Calculated properties

Formula & Symmetry & Functional & Result \\
\hline
AgTl3Na3Cl8 & C2/m & r2SCAN+rVV10 & Ag-site Vzz 14.3 ×10²¹ V/m²; ηQ(Ag) 0.06 \\
Ga5Ba5Sb & P-6m2 & r2SCAN meta-GGA & Sb-site Vzz -1.50 ×10²¹ V/m²; ηQ(Sb) 0.00; Sb quadrupolar coupling constant CQ (absolute value) 19.7 MHz; frequency of the uppermost Sb NQR line 5.92 MHz \\
NbBiSrO6 & P-31c & r2SCAN meta-GGA & Sr-site Vzz -0.28 ×10²¹ V/m²; ηQ(Sr) 0.00; Sr quadrupolar coupling constant CQ (absolute value) 2.05 MHz; frequency of the uppermost Sr NQR line 0.342 MHz; Bi-site Vzz 6.97 ×10²¹ V/m²; ηQ(Bi) 0.00 \\
Cs2SbBr6Cl & Fm-3m & r2SCAN+rVV10 & Cs-site Vzz 0.00 ×10²¹ V/m²; Sb-site Vzz 0.00 ×10²¹ V/m²; Br-site Vzz 45.5 ×10²¹ V/m²; ηQ(Br) 0.00; Br quadrupolar coupling constant CQ (absolute value) 340 MHz; frequency of the uppermost Br NQR line 170 MHz \\
NaBeH3 & P21/c & r2SCAN meta-GGA & Na-site Vzz 0.63 ×10²¹ V/m²; ηQ(Na) 0.26; Na quadrupolar coupling constant CQ (absolute value) 1.58 MHz; frequency of the uppermost Na NQR line 0.801 MHz; Be-site Vzz 0.64 ×10²¹ V/m²; ηQ(Be) 0.54 \\
AlRhFeMn & P-4m2 & r2SCAN meta-GGA & Fe-site Vzz 6.21 ×10²¹ V/m²; ηQ(Fe) 0.29; Rh-site Vzz 3.74 ×10²¹ V/m²; ηQ(Rh) 0.75 \\
MoTlHCl6 & P1 & r2SCAN+U+rVV10 & Tl-site Vzz 9.38 ×10²¹ V/m²; ηQ(Tl) 0.48; Mo-site Vzz -5.11 ×10²¹ V/m²; ηQ(Mo) 0.36; Mo quadrupolar coupling constant CQ (absolute value) 2.72 MHz; frequency of the uppermost Mo NQR line 0.796 MHz \\
Rb6AsF12 & R-3 & r2SCAN meta-GGA & Rb-site Vzz 2.36 ×10²¹ V/m²; ηQ(Rb) 0.12; Rb quadrupolar coupling constant CQ (absolute value) 7.61 MHz; frequency of the uppermost Rb NQR line 3.82 MHz; As-site Vzz 0.20 ×10²¹ V/m²; ηQ(As) 0.00 \\
Zn5Cu2Hf4 & P2/m & r2SCAN meta-GGA & Cu-site Vzz -3.59 ×10²¹ V/m²; ηQ(Cu) 0.90; Cu quadrupolar coupling constant CQ (absolute value) 19.1 MHz; frequency of the uppermost Cu NQR line 10.8 MHz \\
ZrSe2Br2 & P-1 & r2SCAN+rVV10 & Zr-site Vzz 1.72 ×10²¹ V/m²; ηQ(Zr) 0.95; Zr quadrupolar coupling constant CQ (absolute value) 7.31 MHz; frequency of the uppermost Zr NQR line 1.95 MHz \\
Ir3MgSr2As4 & P-4m2 & r2SCAN meta-GGA & Sr-site Vzz -1.24 ×10²¹ V/m²; ηQ(Sr) 0.36; Sr quadrupolar coupling constant CQ (absolute value) 9.12 MHz; frequency of the uppermost Sr NQR line 1.50 MHz; Mg-site Vzz 0.31 ×10²¹ V/m²; ηQ(Mg) 0.00 \\
Ti2CoNiPt2Al2 & P-4m2 & r2SCAN meta-GGA & Al-site Vzz -0.14 ×10²¹ V/m²; ηQ(Al) 0.87; Al quadrupolar coupling constant CQ (absolute value) 0.488 MHz; frequency of the uppermost Al NQR line 0.132 MHz \\
NiCo & I4_1/amd & r2SCAN meta-GGA & Co-site Vzz 1.71 ×10²¹ V/m²; ηQ(Co) 0.00; Co quadrupolar coupling constant CQ (absolute value) 17.3 MHz; frequency of the uppermost Co NQR line 3.72 MHz; Ni-site Vzz 0.45 ×10²¹ V/m²; ηQ(Ni) 0.00 \\
Ti3ZnIn2 & P4/mmm & r2SCAN meta-GGA & Zn-site Vzz -4.93 ×10²¹ V/m²; ηQ(Zn) 0.00; Zn quadrupolar coupling constant CQ (absolute value) 14.6 MHz; frequency of the uppermost Zn NQR line 4.37 MHz; In-site Vzz -12.4 ×10²¹ V/m²; ηQ(In) 0.00 \\
Pd3Sr2 & Immm & r2SCAN meta-GGA & Sr-site Vzz -4.74 ×10²¹ V/m²; ηQ(Sr) 0.58; Sr quadrupolar coupling constant CQ (absolute value) 34.9 MHz; frequency of the uppermost Sr NQR line 5.66 MHz \\
Ir3RhBa2Sb4 & P-4m2 & r2SCAN meta-GGA & Ba-site Vzz 2.26 ×10²¹ V/m²; ηQ(Ba) 0.65; Ba quadrupolar coupling constant CQ (absolute value) 12.9 MHz; frequency of the uppermost Ba NQR line 6.89 MHz; ηQ(Rh) 0.00 \\